Calculated properties

Within DFT (PBEsol), Hf3ScPd2Au6 in I4mm is found to have a volume of 17.5 Å³/atom.
Within r2SCAN+rVV10, the (101) surface of tetragonal CsPb2Cl5 in I4/mcm (ending in half a plane of Cl over Cl and Pb) is found to have an isotropic surface stress f (tensile positive) of 0.1 N/m.
cubic Na2TeBr6 in Fm-3m was studied in PET-MAD-S 1.6+D3(BJ) (machine-learned potential), where its volume equals 31.9 Å³/atom.
ScPtGa5 in P4/mmm was studied in DFT (r2SCAN), where its ε2^inter(0.5 eV) equals 43, its ε2^inter(0.75 eV) equals 31, its ε2^inter(1 eV) equals 28, its ε2^inter(1.25 eV) equals 24, its ε2^inter(1.5 eV) equals 22 and its ε2^inter(2 eV) equals 26.
tetragonal AgNi2Si in I4/mcm was studied in MACE-MPA-0 (machine-learned potential), where its formation energy from the elements equals -0.08 eV atom⁻¹.
tetragonal HfCuAu in P4/nmm was studied in Meep, on r2SCAN, where its wire-grid polarization extinction ratio (PER) at 193 nm equals 19.5 dB and its WGP transmittance T at λ = 193 nm equals 31 %.
Within DFT (r2SCAN), CaCuZn3 in Cmcm is found to have a Ca-3d N(EF) per eV per Ca atom of 0.66, a Cu-3d N(EF) per eV per Cu atom of 0.078 and a Zn-3d N(EF) per eV per Zn atom of 0.007.
Within DFT (r2SCAN), Sr2CrPd3As4 in P-4m2 is found to have a magnitude of CQ(Cr) of 0.322 MHz and a maximum chromium nuclear quadrupole resonance (NQR) frequency of 0.161 MHz.